First-principles data

At the HSE06 level, Hg vacancy in MgHgCd2Se4 (I-42m) (remark: further charges may be stable) shows a (0/2+) defect level above the top of the valence band of 0.61 eV, a (0/2+) defect level below the bottom of the conduction band of 0.99 eV, a (2-/0) defect level above the top of the valence band of 0.79 eV and a (2-/0) defect level below the bottom of the conduction band of 0.81 eV.
At the PET-MAD-S 1.6 (machine-learned potential) level, Al2B5N4As3 (R3m) (remark: doubtful: it includes the strain energy of another functional's geometry) shows an enthalpy of formation of -0.25 eV/atom.
According to HSE06, SrCaNI (P63mc) has a cell volume per atom of 24.8 Å^3/atom.
According to r2SCAN, the Cu-Ag-Au compound CuAg<sub>4</sub>Au<sub>4</sub> (#139) has an Au–Au nearest-neighbor distance of 2.82 angstrom, a shortest Cu–Au bond length of 2.84 angstrom and a shortest Ag–Au bond length of 2.86 angstrom.
According to r2SCAN+rVV10, Ag<sub>2</sub>MnSe<sub>4</sub>Si (#31) (300 K) has a median free path ℓ of the phonons that carry heat of 13 nm, a κ-weighted median phonon speed of 1.3 km s⁻¹ and a median lifetime of heat-carrying phonons of 10 ps.
At the r2SCAN+rVV10 level, the zinc manganese oxide ZnMn<sub>2</sub>O<sub>8</sub> (#147) shows an energy offset between the first and second valence bands of 0.00 eV.
According to mBJ+SOC, ordered In<sub>0.5</sub>Al<sub>0.5</sub>S (#122) has a m<sub>e</sub>* of 0.47 m₀.
According to PBEsol, the copper aluminum nickel oxide Cu<sub>3</sub>AlNi<sub>2</sub>O<sub>6</sub> (#12) (remark: doubtful: it relaxed to a cell whose proportions differ from the given one's by over 8%) has a ΔH<sub>mix</sub> relative to CuNiO<sub>2</sub> (R-3m) and CuAlO<sub>2</sub> (R-3m) of 2.975 meV/atom, a ν<sub>VRH</sub> of 0.369, a longitudinal sound speed in the polycrystalline material of 6.463 km s⁻¹, an isotropic aggregate V<sub>S</sub> of 2.946 km s⁻¹ and a Debye temperature derived from elastic moduli of 458.5 K.
At the HSE06 level, the barium indium molybdenum oxide Ba<sub>2</sub>InMoO<sub>6</sub> (#139) shows a calculated minimum direct band gap of 1.67 eV.
At the HSE06 level, the calcium copper iridium oxide Ca<sub>5</sub>Cu<sub>2</sub>Ir<sub>2</sub>O<sub>12</sub> (#1) shows a maximum absolute site-projected moment within Ir spheres of 0.86 μ_B, a maximum absolute site-projected moment within Cu spheres of 0.71 μ_B and a maximum absolute site-projected moment within O spheres of 0.27 μ_B.
According to r2SCAN, the yttrium silver germanide YAgGe<sub>2</sub> (#123) has an imaginary part of the interband dielectric function at 3 eV of 11 and an imaginary part of the interband dielectric function at 5 eV of 6.2.
According to r2SCAN+U, B<sub>2</sub>MnO<sub>6</sub>Ti (#148) (300 K) has a phononic part of the thermal conductivity of 9.4 W/m-K, a lattice thermal conductivity κ<sub>l</sub> in the absence of isotopic disorder of 9.5 W/m-K, a phonon thermal conductivity for a grain size of 100 nm of 6.6 W/m-K, a thermal diffusivity α (lattice only) of 3.4 mm²/s, an isochoric heat capacity Cv of 2.72 MJ/(m³ K) and a specific-heat-weighted anharmonic phonon linewidth in percent of frequency of 1.3.
According to r2SCAN with HSE06 band edges, K incorporated on the Ba sublattice in podlesnoite (BaC<sub>2</sub>Ca<sub>2</sub>F<sub>2</sub>O<sub>6</sub>) (at the allowed chemical potentials that minimize its formation energy) (remark: further charges may be stable) has a formation energy (charge 0, Fermi level at VBM) of 1.09 eV and a formation energy (charge -1, Fermi level at VBM) of 2.71 eV.
According to HSE06, K<sub>2</sub>O<sub>15</sub>Si<sub>6</sub>Ti (#4) has a calculated band-gap energy of 5.45 eV.
At the PBEsol level, BaCu2O2 (I41/amd) (-1.5% biaxial strain in the (110) plane) shows a strain-induced change in total energy of 2.853 meV/atom and an average in-plane normal stress (+ tensile, − compressive) of -1.664 GPa.
At the r2SCAN level, a (010)-oriented B<sub>3</sub>GeO<sub>7</sub>Rb surface (#33) shows an E<sub>surf</sub> of 0.48 J/m2.
At the r2SCAN shifted to the HSE06 gap level, CaYAgSe3 (Cmcm) shows a calculated optical absorption onset relative to E<sub>g</sub> of 0.38 eV, an energy at which direct absorption first reaches 10 per micrometre of 3.30 eV, a direct optical absorption coefficient α at λ = 589 nm of 0.00 per μm and a theoretical maximum power conversion efficiency of a 0.5 μm thick solar cell from direct absorption of 10.4 %.
According to r2SCAN, the Sr-Zr-Nb-Ir compound SrZrNbIr<sub>2</sub> (#119) has an elastic shear modulus of 45.4 GPa, an E of 122 GPa, a Poisson's ratio of 0.35, a density ρ of 9.86 g/cc, a bulk modulus of 131 GPa and a universal anisotropy factor A<sub>U</sub> of 0.24.
According to HSE06 + spin-orbit coupling, holes in CaPtTeO6 (P312) (remark: The holes are so heavy that they may hop rather than move in bands, which the calculation assumes) has a thermoelectric power at 900 K and a carrier density of 1e+18 cm⁻³ of 856 μV/K, a thermoelectric power at 900 K and a carrier density of 1e+19 cm⁻³ of 658 μV/K, a thermoelectric power at 900 K and a carrier density of 1e+20 cm⁻³ of 459 μV/K and a thermoelectric power at 900 K and a carrier density of 1e+21 cm⁻³ of 259 μV/K.
At the r2SCAN+U level, the titanium vanadium oxide Ti<sub>2</sub>VO<sub>6</sub> (#58) (300 K) shows a grain-interior phonon thermal conductivity parallel to a at 100 nm grain size of 3.0 W/m-K, a lattice thermal conductivity along the b axis within a single 100 nm grain of 4.9 W/m-K and a lattice thermal conductivity along the c axis within a single 100 nm grain of 3.6 W/m-K.
At the r2SCAN+rVV10 shifted to the HSE06 gap level, C<sub>16</sub>H<sub>18</sub>N<sub>2</sub> (#2) shows a refractive index n for 589 nm light polarised at 36° to the c axis of 1.58, a n (λ = 589 nm, E at 31° to b) of 1.91 and a principal refractive index at 589 nm (33° from a) of 2.79.
At the r2SCAN level, the barium gallium hydride BaGaH<sub>5</sub> (#4) shows a conduction-band density-of-states effective mass of 1.2 m₀, a conduction band effective density of states N<sub>c</sub> at 300 K of 3.5e+19 cm⁻³, an energy offset of the second conduction band from the first of 0.53 eV, an effective hole mass of 1.1 m₀, a valence band DOS mass of 1.1 m₀ and a valence band effective density of states N<sub>v</sub> at 300 K of 2.7e+19 cm⁻³.
According to r2SCAN, the zirconium aluminum arsenide Zr<sub>2</sub>AlAs (#38) has an elastic tensor component C<sub>44</sub> of 66.0 GPa, an elastic tensor component C<sub>55</sub> of 60.9 GPa and an elastic tensor component C<sub>66</sub> of 129 GPa.
At the SevenNet-0 (machine-learned potential) level, the magnesium lead gallium oxide MgPb<sub>3</sub>Ga<sub>4</sub>O<sub>10</sub> (#1) shows a lowest optical-branch frequency at the BZ center (negative for an imaginary mode) of 41.75 cm^-1.
At the r2SCAN + spin-orbit coupling level, n-type carriers in half-Heusler RhSbTh (remark: The undoped crystal's own electrons and holes change the coefficient by 10 μV/K or more up to 10¹⁹ per cm³ at 900 K, and the second set's often at heavier doping and lower temperature too. Those values hang on the gap, and on giving electrons and holes the same relaxation time. HSE06 gives these bands a gap of 1.15 eV) shows a thermoelectric power at 600 K and a carrier density of 1e+18 cm⁻³ of -646 μV/K, a thermoelectric power at 600 K and a carrier density of 1e+19 cm⁻³ of -449 μV/K, a thermoelectric power at 600 K and a carrier density of 1e+20 cm⁻³ of -257 μV/K and a thermoelectric power at 600 K and a carrier density of 1e+21 cm⁻³ of -102 μV/K.
According to r2SCAN, a (10-12)-oriented surface of scandium selenide ScSe (#194) has a work function of 2.93 eV.
At the r2SCAN+rVV10 level, the lanthanum palladium antimonide LaPdSb (#186) shows an average net Bader charge per La atom of 1.61 e, an average net Bader charge per Pd atom of -0.83 e and an average net Bader charge per Sb atom of -0.78 e.
According to r2SCAN+rVV10 shifted to the HSE06 gap, orthorhombic BH<sub>6</sub>N has a refractive index in the long-wavelength limit of 1.54, an optical permittivity ε<sub>opt</sub> of 2.37, a refractive index n (λ = 589 nm) of 1.55, a Δn(λ → ∞) of 0.061, a birefringence Δn at 589 nm of 0.065 and a V-number of 57.
At the PET-OMat-S (machine-learned potential) level, Ta6VFe (Cmmm) shows a relative energy vs. I4/mmm ordering of -3.383 meV/atom.
At the PET-OMat-S (machine-learned potential) level, the hafnium tantalum carbide HfTa<sub>3</sub>C<sub>4</sub> (#65) shows a Hill shear modulus of 187.2 GPa, a VRH Young's modulus of 462.5 GPa, a ν<sub>VRH</sub> of 0.235, a longitudinal sound speed in the polycrystalline material of 6.241 km s⁻¹, an isotropic aggregate V<sub>S</sub> of 3.673 km s⁻¹ and a Debye temperature derived from elastic moduli of 536.8 K.
At the HSE06 level, CsGaH4 (F-43m) shows an enthalpy of formation of -0.23 eV/atom.
At the r2SCAN level, Ge<sub>3</sub>NZr<sub>5</sub> (#193) shows an unsigned quadrupole coupling constant (QCC) of N of 0.576 MHz and a highest N NQR frequency of 0.432 MHz.